## Ni$_{13}$O$_{14}$ [R-3, #148]
r2SCAN results
bulk elastic modulus: 205 GPa